Simulation summary

r²SCAN+rVV10 predicts that N1 Nb1 O2 Rb2 (Cmce) has a conventional cell volume (48 atoms) of 993.6 Å³.

r²SCAN predicts that Cu1 Lu2 P1 S2 (C2/m) has a cell volume V of 1455 Å³ and a number of formula units Z of 12.

PBEsol predicts that Al1 Cd7 (Fm-3m) has a volume of the unit cell of 659.0 Å³ and a number of atoms in the cell of 32.

HISS predicts that Nb3 Ru1 (Fm-3m) has a volume of the conventional unit cell (16 atoms) of 261.1 Å³ and a volume per atom of 16.32 Å³.